Computed values

orthorhombic Ge3Si3N8 in #44 by r2SCAN meta-GGA -> volume of the conventional unit cell 254.1 Å³, number of atoms in the cell 28, volume per atom 9.074 Å³